Calculated properties

Q: What does r2SCAN+rVV10 give for GaCu2S3 (Cc, no. 9)?
A: The energy change ΔE on losing sulfur as a solid is 0.61 eV per S atom and the mass of sulfur liberated in step 1 relative to initial sample mass is 3.6 %.